According to DFT (PBEsol), ScBiO2Se (space group Cmcm) has a cell volume V of 332.5 Å³, a number of atoms in the cell of 20 and a volume per atom of 16.62 Å³. At the optB88-vdW level, SrMg₂Au₂Al₂ (space group No. 166) shows a unit cell volume (hexagonal axes, Z = 3) of 473.4 Å³.